Compound  Space group  Theory  r2SCAN band gap with spin-orbit coupling [eV]
RbPbIBr2  P4/mbm, tetragonal  r2SCAN + spin-orbit coupling  1.06
Li2S5O16  C2/c  r2SCAN + spin-orbit coupling  5.57
CeNbN3  P21/m, monoclinic  r2SCAN + spin-orbit coupling  1.22
zirconium chloride (ZrCl4)  Pca21, orthorhombic  r2SCAN + spin-orbit coupling  3.98
ordered Hg0.5Cd0.5Se  Pmn21, orthorhombic  r2SCAN + spin-orbit coupling  0.11
C8H20Cl3NPd  C2/m, monoclinic  r2SCAN + spin-orbit coupling  1.91
C10H10N2O3  P21  r2SCAN + spin-orbit coupling  3.91
cesium dihydrogen phosphite (CsH2PO3)  P21/c, monoclinic  r2SCAN + spin-orbit coupling  6.88